DFT results

monoclinic copper tantalum oxide Cu₂Ta₄O₁₁ (C2/c)
functional: r2SCAN meta-GGA
cell volume (68 atoms): 835.0 Å³

V2Mn3 (I4/mmm)
functional: r2SCAN meta-GGA
remark: doubtful: a missing or small moment may come from starting with too little spin, or none
unit cell volume (10 atoms): 114.3 Å³

scheelite-type lead tungstate
functional: DFT (PBE)
conventional cell volume: 376.8 Å³
number of formula units Z: 4
volume per atom: 15.70 Å³

BiSO (I4/mmm)
functional: DFT (PBEsol)
volume of the conventional unit cell (12 atoms): 222.1 Å³

Sc3Te2 (Pnma)
functional: r2SCAN meta-GGA
unit cell volume (20 atoms): 477.4 Å³

orthorhombic neptunium diantimonide (Cmce)
functional: MACE-MPA-0 (machine-learned potential)
conventional cell volume (24 atoms): 654.4 Å³

beta-gallium(II) sulfide
functional: DFT-LDA
cell volume: 165.1 Å³
number of atoms in the cell: 8

triclinic In₄Al₄As₅PSb₂ (P1)
functional: SevenNet-l3i5+D3(BJ) (machine-learned potential)
cell volume: 425.8 Å³
number of atoms in the cell: 16

Ta3Cd2 (I4/mmm)
functional: DFT (PBEsol)
unit cell volume: 187.5 Å³
number of atoms in the cell: 10

monoclinic PbFe₃O(PO₄)₃ (P2₁/m)
functional: r2SCAN+U
volume of the conventional unit cell (40 atoms): 498.8 Å³
volume per atom: 12.47 Å³

orthorhombic silver osmium bromide Ag₃OsBr₈ (C222)
functional: r2SCAN+rVV10
volume of the unit cell (24 atoms): 665.0 Å³

La2BiAlO6 (R-3)
functional: DFT-LDA
unit-cell volume (hexagonal axes, Z = 3): 402.5 Å³

cubic magnesium hafnium titanium oxide Mg₂HfTiO₆ (Fm3̄m)
functional: MACE-MPA-0 (machine-learned potential)
cell volume: 495.2 Å³
number of atoms in the cell: 40

trigonal Mg₃Hg₃Se₄Te₂ (P3m1)
functional: DFT (PBEsol)
unit-cell volume: 355.4 Å³
number of formula units Z: 1

tetragonal LiIn₃As₂S₂ (P4̄m2)
functional: PET-MAD-S 1.6 (machine-learned potential)
unit cell volume: 203.9 Å³
number of atoms in the cell: 8

monoclinic K₄Pt₂TeSe₃ (Cm)
functional: PET-OMAD-S (machine-learned potential)
volume of the conventional unit cell (20 atoms): 556.4 Å³

rhombohedral La₄Cs₄SeS₃Te₄ (R3m)
functional: SG4
volume of the conventional unit cell (hexagonal axes, 48 atoms): 1758 Å³
volume per atom: 36.63 Å³

monoclinic bismuth tin fluoride BiSnF₅ (Pc)
functional: r2SCAN+rVV10
volume of the unit cell (Z = 2): 214.1 Å³

Mo4Se5Te3 (P3m1)
functional: PET-MAD-S 1.6+D3(BJ) (machine-learned potential)
volume of the unit cell: 269.1 Å³
number of formula units Z: 1
volume per atom: 22.43 Å³

orthorhombic Sn₂GeSi₃C₂ (Pmm2)
functional: DFT (PBEsol)
cell volume: 142.2 Å³
number of atoms in the cell: 8

CaIrO3-type magnesium metagermanate
functional: rMS-RPBEl
conventional cell volume (20 atoms): 188.1 Å³

tetragonal Na₂Zn₂CSe (P4mm)
functional: PET-OMat-S (machine-learned potential)
unit cell volume (Z = 1): 109.8 Å³

rhombohedral thallium antimony telluride (R3̄m)
functional: r2SCAN meta-GGA
cell volume V (hexagonal axes): 410.6 Å³
number of atoms in the cell: 12
volume per atom: 34.22 Å³

tetragonal NbGa intermetallic (I4₁/amd)
functional: r2SCAN meta-GGA
volume of the unit cell (Z = 8): 264.3 Å³